According to r2SCAN meta-GGA, AgAuBr2F3 in P-1 has a mean Bader basin volume (Ag) of 16.4 Å³, a mean Bader basin volume (Au) of 19.9 Å³, a mean Bader basin volume (Br) of 30.5 Å³ and a mean Bader basin volume (F) of 15.9 Å³.

According to r2SCAN+U, ordered spinel Li2NiGe3O8 has a mean Bader basin volume (Li) of 3.1 Å³, a mean Bader basin volume (Ni) of 9.0 Å³, a mean Bader basin volume (Ge) of 6.1 Å³ and a mean Bader basin volume (O) of 13.0 Å³.

According to r2SCAN meta-GGA, Ba4RhTi3O12 in #156 has a mean Bader basin volume (Ba) of 21.3 Å³, a mean Bader basin volume (Rh) of 10.6 Å³, a mean Bader basin volume (Ti) of 6.9 Å³ and a mean Bader basin volume (O) of 12.4 Å³.

According to r2SCAN meta-GGA, Ba3(BO3)As in #194 has a mean Bader basin volume (Ba) of 27.3 Å³, a mean Bader basin volume (B) of 1.9 Å³, a mean Bader basin volume (As) of 51.5 Å³ and a mean Bader basin volume (O) of 16.4 Å³.

At the r2SCAN meta-GGA level, Ti2PdAl8 in #123 shows a mean Bader basin volume (Ti) of 12.3 Å³, a mean Bader basin volume (Pd) of 32.4 Å³ and a mean Bader basin volume (Al) of 14.8 Å³.

According to r2SCAN+rVV10, Y2SnSe in #141 has a mean Bader basin volume (Y) of 16.8 Å³, a mean Bader basin volume (Sn) of 40.9 Å³ and a mean Bader basin volume (Se) of 33.5 Å³.

According to r2SCAN meta-GGA, Ti2Mn3Ge in #194 has a mean Bader basin volume (Ti) of 11.4 Å³, a mean Bader basin volume (Mn) of 14.6 Å³ and a mean Bader basin volume (Ge) of 18.3 Å³.

According to r2SCAN meta-GGA, In2Ga2Sn in #12 has a mean Bader basin volume (In) of 25.4 Å³, a mean Bader basin volume (Ga) of 20.3 Å³ and a mean Bader basin volume (Sn) of 29.4 Å³.

According to r2SCAN meta-GGA, Ba2NiP3 in #14 has a mean Bader basin volume (Ba) of 26.5 Å³, a mean Bader basin volume (Ni) of 17.0 Å³ and a mean Bader basin volume (P) of 24.9 Å³.

At the r2SCAN meta-GGA level, MgInGaS4 in #82 shows a mean Bader basin volume (Mg) of 6.4 Å³, a mean Bader basin volume (In) of 18.9 Å³, a mean Bader basin volume (Ga) of 12.6 Å³ and a mean Bader basin volume (S) of 31.8 Å³.

According to r2SCAN meta-GGA, ilmenite-type magnesium metastannate in #148 has a mean Bader basin volume (Mg) of 4.8 Å³, a mean Bader basin volume (Sn) of 10.1 Å³ and a mean Bader basin volume (O) of 13.8 Å³.

At the r2SCAN+rVV10 level, RbK2Ag3P2 in #166 shows a mean Bader basin volume (Rb) of 29.0 Å³, a mean Bader basin volume (K) of 21.0 Å³, a mean Bader basin volume (Ag) of 24.4 Å³ and a mean Bader basin volume (P) of 32.6 Å³.